{"compound": "C22H24N4O4Zn", "space_group": "P-1", "method": "r²SCAN with spin–orbit coupling", "valence-band spin splitting [meV]": 0.00, "valence-band spin-splitting coefficient α [eV Å]": 0.00, "conduction-band spin splitting Δc [meV]": 0.00, "conduction-band spin-splitting constant α [eV Å]": 0.00}
{"compound": "Sc2MoO6", "space_group": "No. 121", "method": "PET-OMAD-S (machine-learned potential)", "Hill shear modulus [GPa]": 54.03, "aggregate Young's modulus Y (VRH) [GPa]": 145.0, "c11 [GPa]": 191.7, "c12 [GPa]": 148.5, "c13 [GPa]": 109.8, "c33 [GPa]": 254.8}
{"compound": "Mg5Rh6Al", "space_group": "No. 71", "method": "r2SCAN", "Rh 4d PDOS per atom integrated over occupied states": 8.8, "centroid of the occupied Rh 4d PDOS (EF = 0) [eV]": -1.89, "Al 3p PDOS per atom integrated over occupied states": 2.3, "centroid of the occupied Al 3p PDOS (EF = 0) [eV]": -3.33}
{"compound": "Zr2V3W", "space_group": "No. 166", "method": "r2SCAN", "ε2^inter(3 eV)": 18, "ε2^inter(5 eV)": 11}
{"compound": "Ti3O5", "space_group": "No. 12", "method": "r²SCAN+U", "C46 [GPa]": 2.3}
{"compound": "HfTeO5", "space_group": "No. 15", "method": "r2SCAN", "rms displacement u_rms of Hf along [100] at T = 298 K [Å]": 0.050, "√⟨u_b²⟩ of Hf at 298 K [Å]": 0.056, "rms vibrational amplitude of hafnium in the c direction at 298 K [Å]": 0.063, "rms displacement u_rms of Te along [100] at T = 298 K [Å]": 0.044, "√⟨u_b²⟩ of Te at 298 K [Å]": 0.048, "rms vibrational amplitude of tellurium in the c direction at 298 K [Å]": 0.047}
{"compound": "BaV5O8", "space_group": "No. 83", "system": "on the lattice of BaNb5O8", "method": "LDA", "density of electronic states g(E) within roughly 0.4 eV on either side of the Fermi level [states/eV per atom]": 0.377}
{"compound": "Ba2CaF6", "space_group": "No. 71", "system": "electron trapped by its own lattice distortion", "method": "r2SCAN", "remark": "the carrier may be free", "EST [eV]": 0.68, "level position below the CBM [eV]": 2.10, "energy cost of the lattice distortion [eV]": 1.42}
{"compound": "MnNpO4(OH)2", "space_group": "No. 2", "method": "r2SCAN", "E_f [eV per atom]": -1.99}
{"compound": "Cu3Ge4O10(OH)2", "space_group": "No. 2", "method": "r²SCAN+U+rVV10", "E_f [eV per atom]": -1.44}
{"compound": "La2Pd3TiGe4", "space_group": "No. 115", "system": "neutral vacant Pd site (4-fold site), 30-atom cell", "method": "PBEsol", "density of electronic states g(E) within roughly 0.4 eV on either side of the Fermi level [states/eV per atom]": 0.542}
{"compound": "IrInGa2", "space_group": "No. 63", "system": "193Ir Mössbauer spectrum", "method": "r2SCAN", "isomer shift (IS) at the Ir site relative to Ir metal [mm/s]": -0.18}
{"compound": "BaSr2MgSi2O8", "space_group": "No. 164", "system": "at 600 K", "method": "r2SCAN", "Λ_median of heat-carrying phonons [nm]": 1.2, "κ-weighted median phonon speed [km/s]": 2.4, "κ-weighted median phonon relaxation time [ps]": 0.65}
{"compound": "zinc-blende BeS", "space_group": "No. 216", "system": "Li interstitial, in the growth that favours it most", "method": "r²SCAN with HSE06 band edges", "formation energy E_f of the defect with charge +1 for a Fermi level at the top of the valence band [eV]": -0.95, "formation energy E_f of the defect with charge 0 for a Fermi level at the top of the valence band [eV]": 3.04}
{"compound": "PbCuF4", "space_group": "No. 140", "method": "r²SCAN+U", "Vzz(Pb) [×10²¹ V/m²]": 4.30, "Pb-site field-gradient asymmetry parameter": 0.00, "Vzz(Cu) [×10²¹ V/m²]": -14.9, "Cu-site field-gradient asymmetry parameter": 0.05, "magnitude of CQ(Cu) [MHz]": 79.4, "highest zero-field quadrupole resonance frequency of the Cu nuclei [MHz]": 39.7}
{"compound": "monoclinic Y2MoO6", "method": "r2SCAN", "valence-band Fröhlich constant": 5.75, "mean energy of the longitudinal polar phonons [meV]": 64}
{"compound": "BaMnO2Cl", "space_group": "No. 63", "method": "r²SCAN with spin–orbit coupling", "MCA constant [MJ/m³]": 0.88, "MAE [meV per magnetic atom]": 0.57}
{"compound": "Mg2C3", "space_group": "No. 12", "system": "neutral vacant Mg site, Mg-rich", "method": "r2SCAN", "formation energy E_f [eV]": 3.11}
{"compound": "MoSe2 on PtSeS", "method": "r²SCAN+rVV10 with HSE06 band edges", "remark": "this method failed a lab check: barrier for holes", "valence band step from MoSe2 to PtSeS [eV]": -0.981}
{"compound": "Ni3GeSi2", "space_group": "No. 11", "system": "neutral Ge-on-Ni antisite (next to 2 Ge, 4 Ni and 4 Si), 24-atom cell", "method": "r2SCAN", "average displacement of first-nearest-neighbor atoms away from the defect site [Å]": 0.092, "maximum atomic displacement in the host lattice [Å]": 0.288}
{"compound": "Sc4N", "space_group": "No. 15", "method": "r2SCAN", "net spin moment [μB per atom]": 0.00}
{"compound": "NaInW2O8", "space_group": "No. 13", "method": "r2SCAN", "energy separation between the two highest valence bands [eV]": 0.04}
{"compound": "NiTeSe5", "space_group": "No. 1", "method": "r²SCAN+rVV10", "largest atom-resolved magnetic moment [μ_B]": 0.53, "saturation magnetization [T]": 0.00, "abs(P(EF)) [%]": 0.00, "FM stabilisation energy against the most favourable competing order [meV per magnetic atom]": -7}
{"compound": "ZrCu2Zn", "space_group": "Fm-3m", "system": "(110) surface, 10.8 Å film", "method": "r²SCAN+D3(BJ)", "specific surface energy [J/m²]": 2.24}